DFT results

compound; space group; theory; result
MoZrTaP3; R3; TM; unit cell volume (hexagonal axes, Z = 3) 286.1 Å³
In2WN4; Fd-3m; r²SCAN; "unit cell volume 718.5 Å³; number of formula units Z 8; volume per atom 12.83 Å³"